Simulation summary

Within a calculation of the electrons' pair interaction (RPA screening on LDA's bands), YTc4Si2 (Cmmm) is found to have a Fermi-surface-averaged screened Coulomb interaction μ of 0.35.